{"compound": "half-Heusler LuNiSb", "method": "DFT-PBE", "cell volume (Z = 4) [Å³]": 247.9, "volume per atom [Å³]": 20.66}
{"compound": "Y2Cu7Al12", "space_group": "P-3, trigonal", "method": "DFT-r2SCAN", "cell volume [Å³]": 334.5, "number of atoms in the cell": 21, "volume per atom [Å³]": 15.93}
{"compound": "Bi2FeO6", "space_group": "P42/mnm", "method": "DFT-r2SCAN", "cell volume (18 atoms) [Å³]": 234.7}
{"compound": "TaNiRhCu", "space_group": "I-4m2", "method": "DFT-r2SCAN", "cell volume (8 atoms) [Å³]": 106.0}
{"compound": "CuZn2InSe4", "space_group": "I-42m", "method": "r2SCAN+rVV10", "cell volume [Å³]": 373.0, "number of atoms in the cell": 16}
{"compound": "Zn4Te3Se", "space_group": "Pmn21, orthorhombic", "method": "DFT-r2SCAN", "cell volume [Å³]": 432.6, "number of formula units Z": 2}
{"compound": "PbSiN2", "space_group": "P3m1", "method": "MACE-MPA-0+D3(BJ) (machine-learned potential)", "cell volume (4 atoms) [Å³]": 63.47}
{"compound": "CuCd2AlSe4", "space_group": "I-4, tetragonal", "method": "TM", "cell volume (Z = 2) [Å³]": 393.6, "volume per atom [Å³]": 24.60}